Simulation summary

* In2Al4AsPSb4 (Cm): r2SCAN average distance between P and its 4 nearest neighbours 2.548 angstrom, average distance between As and its 4 nearest neighbours 2.614 angstrom